PBEsol gives In3N2As [P6_3mc, No. 186] a volume of the unit cell of 228.8 Å³ and a number of atoms in the cell of 12.
GFN1-xTB (tight binding) gives BN [Fmm2, No. 42] a volume of the unit cell (8 atoms) of 74.28 Å³ and a volume per atom of 9.285 Å³.
PET-OMat-S (machine-learned potential) predicts that Nb3Sn2 [P4/mbm, No. 127] has a volume of the unit cell (Z = 2) of 201.9 Å³.
PBE gives Ni4GeSi3 [R3, No. 146] a volume of the unit cell (hexagonal axes) of 287.5 Å³ and a number of formula units Z of 3.